* CuInSe2 (space group P3m1): r2SCAN+rVV10 colour CIELAB (L*) 64, colour CIELAB (a*) -3, colour CIELAB (b*) 3, colour CIELAB (C*) 4
* aluminum tin selenide (Al4SnSe7) (space group No. 7), Mg(Al), 2a site at x = 0.5, y = 0.07, z = 0.0, growth conditions giving the lowest defect formation energy: r2SCAN+rVV10 with HSE06 band edges formation energy with Fermi level at valence band top (charge +1) 0.91 eV, formation energy with Fermi level at valence band top (charge 0) 1.14 eV, formation energy with Fermi level at valence band top (charge -1) 1.87 eV
* yttrium germanide (Y11Ge10) (space group No. 139): r2SCAN bulk modulus 78 GPa
* Sr-Ag-Au compound SrAg3Au (space group No. 107): r2SCAN reflectance (450 nm) 61 %, reflectance (550 nm) 71 %, reflectance (633 nm) 66 %, reflectance (650 nm) 64 %
* ordered In0.75Al0.25P0.5Sb0.5 (space group No. 156): B3PW91 calculated band gap 0.57 eV
* potassium cadmium antimonide (KCdSb) (space group No. 129), v(Sb), at the allowed chemical potentials that minimize its formation energy: r2SCAN+rVV10 with HSE06 band edges (remark: further charges may be stable) formation energy with Fermi level at valence band top (charge +3) 1.77 eV, formation energy with Fermi level at valence band top (charge +2) 1.42 eV, formation energy with Fermi level at valence band top (charge +1) 0.97 eV, formation energy with Fermi level at valence band top (charge 0) 1.33 eV
* EuPd3 (space group Pm-3m): r2SCAN states at the Fermi level per eV per atom of its element (Eu 5d) 0.45, states at the Fermi level per eV per atom of its element (Eu 4f) 3.86, states at the Fermi level per eV per atom of its element (Pd 4d) 0.39
* ordered Sr0.3Ca0.7 (space group No. 12): r2SCAN bulk modulus 16 GPa
* Sr2Rh3PdSb4 (space group P-4m2): r2SCAN formation energy -0.79 eV per atom
* Li-Mg-Pt compound LiMgPt6 (space group No. 225): r2SCAN formation energy -0.53 eV per atom
* ordered ZnS0.4Se0.4Te0.2 (space group No. 44): LDA electron effective mass 0.11 electron masses
* ZnBaOSe (space group No. 156): r2SCAN rms displacement at 298 K (Ba, c) 0.140 Å, rms displacement at 298 K (Ba, perpendicular to c) 0.103 Å, rms displacement at 298 K (Zn, c) 0.105 Å, rms displacement at 298 K (Zn, perpendicular to c) 0.125 Å, rms displacement at 298 K (O, c) 0.107 Å, rms displacement at 298 K (O, perpendicular to c) 0.121 Å
* SnZnSbAs (space group No. 9), calculated at 600 K: r2SCAN+rVV10 lattice thermal conductivity 5.4 W/(m K), isotopically pure lattice thermal conductivity 5.5 W/(m K), lattice thermal conductivity in 100 nm grains 2.8 W/(m K), lattice thermal diffusivity 3.7 mm²/s, isochoric heat capacity 1.47 MJ/(m³ K), heat capacity weighted anharmonic linewidth percent of frequency 2.5
* cesium sulfide (CsS4) (space group No. 57): r2SCAN+rVV10 density 3.02 g/cm³, energy above competing phases 9 meV/atom, cohesive energy 3.16 eV/atom
* junction between In0.875Al0.125As0.25P0.75 and InP, pseudomorphic on InP(001): HSE06 + spin-orbit coupling electron barrier from the first layer into the second -0.049 eV, hole barrier from the first layer into the second 0.079 eV, calculated first layer's gap 1.354 eV, calculated second layer's gap 1.384 eV
* barium gold oxide (Ba5Au2O8) (space group No. 139): MACE-MPA-0 (machine-learned potential) lowest optical phonon at the zone centre (negative if imaginary) 39.30 cm⁻¹